Simulation summary

Crystal & Symmetry & Functional & Result \\
\hline
cubic Li6CdCl8 & Fm-3m, cubic & DFT (PBE) & cell volume V (60 atoms) 1147 Å³ \\
Ra2Hg2Pb & Immm & r²SCAN+rVV10 & unit cell volume 363.6 Å³; number of formula units Z 2 \\
trigonal BaFeSeO6 & P312, trigonal & DFT (PBEsol) & cell volume V (Z = 1) 120.3 Å³ \\
MnIr3 & Pm-3m & DFT (PBE) & unit cell volume 55.68 Å³; number of atoms in the cell 4; volume per atom 13.92 Å³ \\
tetragonal FeNiB2 & I-4m2, tetragonal & DFT (PBE) & unit cell volume (Z = 4) 128.4 Å³; volume per atom 8.024 Å³ \\
tetragonal Nb5Ni4P4 & I4/m, tetragonal & DFT (r2SCAN) & unit cell volume (26 atoms) 346.3 Å³ \\
orthorhombic YCu5S4 & Immm, orthorhombic & DFT (r2SCAN) & unit cell volume (20 atoms) 328.4 Å³; volume per atom 16.42 Å³ \\
tetragonal BaCuTe2 & P4/nmm, tetragonal & r²SCAN+rVV10 & conventional cell volume 243.8 Å³; number of formula units Z 2; volume per atom 30.47 Å³ \\